| Formula | Symmetry | Functional | Result |
|---|---|---|---|
| MgRh2In | Fm-3m | r2SCAN+SOC | unit cell volume (16 atoms) 249.2 Å³ |
| BiIn<sub>3</sub>S<sub>2</sub>Te<sub>4</sub> | R3m, rhombohedral | rVV10 | volume of the conventional unit cell (hexagonal axes, Z = 3) 903.9 Å³ |
| Hf<sub>2</sub>N<sub>4</sub>Ti | Pnma, orthorhombic | r²SCAN | conventional cell volume 308.8 Å³; number of formula units Z 4 |
| Co<sub>4</sub>TaW | F-43m, cubic | GGA-PBEsol | unit cell volume 285.5 Å³; number of atoms in the cell 24 |
| AgLaNi | P-6m2, hexagonal | GGA-PBE | cell volume (Z = 1) 67.52 Å³ |
| LuPb<sub>3</sub> | I4/mmm, tetragonal | r²SCAN | conventional cell volume 226.7 Å³; number of atoms in the cell 8; volume per atom 28.34 Å³ |
| C | Fd-3m, cubic | BEEF-vdW | unit-cell volume (8 atoms) 45.52 Å³; volume per atom 5.690 Å³ |
| F<sub>15</sub>H<sub>2</sub>K<sub>4</sub>NOTi<sub>2</sub> | P1, triclinic | r²SCAN | unit-cell volume 354.2 Å³; number of atoms in the cell 25 |